Calculated properties

Compound  Space group  System  Method  Remark  Energy difference ΔE with respect to the P3m1 ordered configuration [meV per atom]
V₃MnGa₂C₂  No. 164  P-3m1 order with 0% unlike pairs  optPBE-vdW  doubtful: it includes the strain energy of another functional's geometry  -13.83